DFT results

TPSS run on AlInScN3 in C2/c, no. 15 (remark: doubtful: it includes the strain energy of another functional's geometry) finished: heat of formation = -0.91 eV atom⁻¹
r²SCAN run on NiTa4H5 in F222, no. 22 finished: heat of formation = -0.15 eV atom⁻¹
r²SCAN run on hexagonal perovskite Ir2MgBa3O9 finished: heat of formation = -2.15 eV atom⁻¹
SCAN run on Al3Zn2Ba in P6/mmm, no. 191 (remark: doubtful: it includes the strain energy of another functional's geometry) finished: heat of formation = -0.24 eV atom⁻¹
r2SCAN+U run on MnMgTl2F6 in Fm-3m, no. 225 finished: heat of formation = -2.83 eV atom⁻¹
TM run on GaCuBeSe3 in Cc, no. 9 (remark: doubtful: it includes the strain energy of another functional's geometry) finished: heat of formation = -0.50 eV atom⁻¹
r²SCAN run on CuNiFe2 in Pmmm, no. 47 finished: heat of formation = 0.01 eV atom⁻¹
r²SCAN run on PaCuGeO in P4/nmm finished: heat of formation = -1.69 eV atom⁻¹
r²SCAN run on Ti5VIr6 in Immm finished: heat of formation = -0.92 eV atom⁻¹
r²SCAN run on TlNpO3 in P4/mbm finished: heat of formation = -2.55 eV atom⁻¹
r2SCAN+U run on NiBiSbO6 in P42nm, no. 102 finished: heat of formation = -1.34 eV atom⁻¹
r2SCAN+rVV10 run on BiPbO2Br in I4mm, no. 107 finished: heat of formation = -1.37 eV atom⁻¹
r2SCAN+U+rVV10 run on InMnK2Br6 in P-1, no. 2 finished: heat of formation = -1.42 eV atom⁻¹
r²SCAN run on ZnNi3Sc3 in Cmcm, no. 63 finished: heat of formation = -0.46 eV atom⁻¹
r²SCAN run on NbMgLaSrO6 in I-4, no. 82 finished: heat of formation = -3.32 eV atom⁻¹
r2SCAN+D3(BJ) run on AlScGe2O7 in C2 (remark: doubtful: it includes the strain energy of another functional's geometry) finished: heat of formation = -2.63 eV atom⁻¹
r2SCAN+rVV10 run on CsAgCu2Br4 in I222 finished: heat of formation = -0.75 eV atom⁻¹
RPA@r2SCAN run on Nb2W2CN in P3m1, no. 156 finished: heat of formation = -0.33 eV atom⁻¹
GGA-PBEsol run on Ca4Pt4Si3Ge in R3 finished: heat of formation = -0.95 eV atom⁻¹
r²SCAN run on Sc2Rh4ZnIn in R-3m finished: heat of formation = -0.87 eV atom⁻¹
r2SCAN+U run on CrHo2O5 in C2/c, no. 15 finished: heat of formation = -3.28 eV atom⁻¹
MACE-MPA-0+D3(BJ) (machine-learned potential) run on Mg2SrTeO6 in R-3, no. 148 finished: heat of formation = -2.36 eV atom⁻¹
r2SCAN+U run on Ag3Ru2Sb(SO4)6 in P1 finished: heat of formation = -1.27 eV atom⁻¹
OFR2 run on VNi5 in C2/m (remark: doubtful: it includes the strain energy of another functional's geometry) finished: heat of formation = -0.17 eV atom⁻¹